DFT-PBEsol gives In₃Ni₄Y₂ (space group P3̄m1) a cell volume V of 154.9 Å³ and a number of atoms in the cell of 9.
HSE06+D3 gives Sb2Te3 (space group P-3m1) a unit cell volume of 164.9 Å³ and a number of formula units Z of 1.
DFT-PBEsol gives Ag₃CuCs₄Po₄ (space group I4̄2m) a unit cell volume (24 atoms) of 854.2 Å³.
DFT-PBEsol gives V₃P (space group Pm3̄n) a cell volume (Z = 2) of 95.39 Å³ and a volume per atom of 11.92 Å³.